Calculated properties

Within r2SCAN+rVV10 shifted to the HSE06 gap, Ba2LaAlTe5 (Cmc2_1, #36) is found to have a refractive index along the a axis at 589 nm of 3.01, a RI at 589 nm (along b) of 2.85 and a refractive index at 589 nm for light polarized along c of 2.93. Within r2SCAN+rVV10 shifted to the HSE06 gap, CsSH (I4/m) is found to have an ordinary-ray index of refraction at a wavelength of 589 nm of 1.90 and a refractive index at 589 nm for light polarized along c of 1.85. Within r2SCAN shifted to the HSE06 gap, WMoO6 (P2_1/c, #14) is found to have a n(589 nm) at 26° from the a axis of 3.51, a refractive index n for 589 nm light polarised at 61° to the c axis of 3.52 and a RI at 589 nm (along b) of 3.56. KGeF3 (P2_1/m, #11) was studied in r2SCAN+rVV10 shifted to the HSE06 gap, where its refractive index n for 589 nm light polarised at 21° to the c axis equals 1.54, its n(589 nm) at 30° from the a axis equals 1.60 and its RI at 589 nm (along b) equals 1.70. RbPuTiBr6 (Cc, #9) was studied in r2SCAN+U+rVV10 shifted to the HSE06 gap, where its refractive index along the a axis at 589 nm equals 1.54, its RI at 589 nm (along b) equals 1.66 and its refractive index at 589 nm for light polarized along c equals 1.79. NiFeSi2O6 (C2/c, #15) was studied in r2SCAN+U shifted to the HSE06 gap, where its n(589 nm) at 24° from the a axis equals 1.79, its RI at 589 nm (along b) equals 1.81 and its refractive index n for 589 nm light polarised at 39° to the c axis equals 1.82. Within r2SCAN+rVV10 shifted to the HSE06 gap, TlNpSe2F (P21/m) is found to have a n(589 nm) at 8° from the a axis of 2.39, an index of refraction at 589 nm almost perpendicular to the ab-plane of 2.86 and a RI at 589 nm (along b) of 3.06. Within r2SCAN shifted to the HSE06 gap, Rb(H2SeO3)(HSeO3) (P212121) is found to have a refractive index along the a axis at 589 nm of 1.76, a RI at 589 nm (along b) of 1.69 and a refractive index at 589 nm for light polarized along c of 1.70. C4H4ClCuN2S (P-1, #2) was studied in r2SCAN+rVV10 shifted to the HSE06 gap, where its n(589 nm) at 29° from the b axis equals 2.16, its refractive index n for 589 nm light polarised at 36° to the c axis equals 2.35 and its n(589 nm) at 36° from the a axis equals 2.75. Ba4TbSbO8 (Cmmm) was studied in r2SCAN shifted to the HSE06 gap, where its refractive index along the a axis at 589 nm equals 1.93, its RI at 589 nm (along b) equals 1.97 and its refractive index at 589 nm for light polarized along c equals 1.93. Cs3ICl2 (P-3m1, #164) was studied in r2SCAN+rVV10 shifted to the HSE06 gap, where its ordinary-ray index of refraction at a wavelength of 589 nm equals 1.66 and its refractive index at 589 nm for light polarized along c equals 1.67. C11H19NO6 (P-1) was studied in r2SCAN+rVV10 shifted to the HSE06 gap, where its n(589 nm) at 8° from the a axis equals 1.56, its n(589 nm) at 37° from the b axis equals 1.62 and its refractive index n for 589 nm light polarised at 35° to the c axis equals 1.63. Within r2SCAN shifted to the HSE06 gap, Sn2OClF (Cmme, #67) is found to have a refractive index along the a axis at 589 nm of 2.37, a RI at 589 nm (along b) of 2.42 and a refractive index at 589 nm for light polarized along c of 2.34. La2MoO6 (I41/acd) was studied in r2SCAN shifted to the HSE06 gap, where its ordinary-ray index of refraction at a wavelength of 589 nm equals 2.11 and its refractive index at 589 nm for light polarized along c equals 2.19. Within r2SCAN+U shifted to the HSE06 gap, Ba(VO)2(HSeO3)2(SeO3)2 (P2_1/c, #14) is found to have a RI at 589 nm (along b) of 1.89, a principal refractive index at 589 nm (axis close to the bc-plane normal) of 1.90 and a refractive index n for 589 nm light polarised at 5° to the c axis of 1.95. Within r2SCAN+U shifted to the HSE06 gap, Ni2GeF8 (C2/m) is found to have a RI at 589 nm (along b) of 1.53, a refractive index n for 589 nm light polarised at 41° to the c axis of 1.54 and a n(589 nm) at 41° from the a axis of 1.54. Within r2SCAN shifted to the HSE06 gap, PtGeO4 (P2/m, #10) is found to have a refractive index n for 589 nm light polarised at 27° to the c axis of 2.31, a n(589 nm) at 27° from the a axis of 2.38 and a RI at 589 nm (along b) of 2.52. Within r2SCAN+rVV10 shifted to the HSE06 gap, KLi2LaBr6 (R3) is found to have an ordinary-ray index of refraction at a wavelength of 589 nm of 1.81 and a refractive index at 589 nm for light polarized along c of 1.79. Within r2SCAN+rVV10 shifted to the HSE06 gap, Rb3TbY2S6 (C2/m, #12) is found to have a RI (λ = 589 nm, ⊥ ab plane) of 2.17, a refractive index along the a axis at 589 nm of 2.27 and a RI at 589 nm (along b) of 2.27. C6H12N4O6 (P2_1/c, #14) was studied in r2SCAN+rVV10 shifted to the HSE06 gap, where its RI at 589 nm (along b) equals 1.54, its refractive index n for 589 nm light polarised at 34° to the c axis equals 1.63 and its n(589 nm) at 42° from the a axis equals 1.73. Within r2SCAN shifted to the HSE06 gap, Na3Tl3CrO8 (R-3m) is found to have an ordinary-ray index of refraction at a wavelength of 589 nm of 2.61 and a refractive index at 589 nm for light polarized along c of 2.07. Within r2SCAN shifted to the HSE06 gap, CsNaBiF6 (P-31c, #163) is found to have an ordinary-ray index of refraction at a wavelength of 589 nm of 1.51 and a refractive index at 589 nm for light polarized along c of 1.50. Within r2SCAN+rVV10 shifted to the HSE06 gap, CsSmTiS4 (P2_1/m, #11) is found to have a RI (λ = 589 nm, ⊥ ab plane) of 2.35, a RI at 589 nm (along b) of 2.40 and a refractive index along the a axis at 589 nm of 2.49. Within r2SCAN+U shifted to the HSE06 gap, LiUCl5 (C2/c, #15) is found to have a n(589 nm) at 58° from the a axis of 1.69, a RI at 589 nm (along b) of 1.72 and a refractive index n for 589 nm light polarised at 29° to the c axis of 1.73. Within r2SCAN shifted to the HSE06 gap, CaAlIO6 (P-31c, #163) is found to have an ordinary-ray index of refraction at a wavelength of 589 nm of 1.82 and a refractive index at 589 nm for light polarized along c of 1.76. Within r2SCAN shifted to the HSE06 gap, Cd3BeO4 (Pmn21) is found to have a refractive index along the a axis at 589 nm of 2.29, a RI at 589 nm (along b) of 2.41 and a refractive index at 589 nm for light polarized along c of 2.43. Within r2SCAN shifted to the HSE06 gap, Zr2N2Te (Immm) is found to have a refractive index along the a axis at 589 nm of 3.73, a RI at 589 nm (along b) of 2.82 and a refractive index at 589 nm for light polarized along c of 3.19. Within r2SCAN+U shifted to the HSE06 gap, Sr2MnNbO6 (C2/c, #15) is found to have a n(589 nm) at 25° from the a axis of 2.23, a RI at 589 nm (along b) of 2.27 and a refractive index n for 589 nm light polarised at 42° to the c axis of 2.31. Within r2SCAN shifted to the HSE06 gap, Nd6N3S4Cl (Pnma, #62) is found to have a refractive index along the a axis at 589 nm of 2.70, a RI at 589 nm (along b) of 2.78 and a refractive index at 589 nm for light polarized along c of 2.74. Within r2SCAN+rVV10 shifted to the HSE06 gap, Cs2CoRhS4 (Fddd) is found to have a refractive index along the a axis at 589 nm of 2.83, a RI at 589 nm (along b) of 2.28 and a refractive index at 589 nm for light polarized along c of 2.03. Within r2SCAN shifted to the HSE06 gap, BaLaCuTiO6 (Pmma, #51) is found to have a refractive index along the a axis at 589 nm of 3.73, a RI at 589 nm (along b) of 4.44 and a refractive index at 589 nm for light polarized along c of 3.46. Li2FeSiO4 (P21/c) was studied in r2SCAN+U shifted to the HSE06 gap, where its n(589 nm) at 18° from the a axis equals 1.71, its refractive index n for 589 nm light polarised at 58° to the c axis equals 1.72 and its RI at 589 nm (along b) equals 1.72.